According to r²SCAN, InHg₂CuSe₄ [No. 82] has a cell volume (Z = 2) of 431.1 Å³.

At the PBE level, Be₃LiF₇ [No. 146] shows a cell volume (hexagonal axes, Z = 3) of 339.6 Å³ and a volume per atom of 10.29 Å³.

At the r²SCAN level, Ti₄MnN₅ [No. 87] shows a cell volume V (20 atoms) of 190.6 Å³ and a volume per atom of 9.530 Å³.

According to PBEsol, KPS [No. 11] has a unit cell volume (Z = 2) of 159.6 Å³.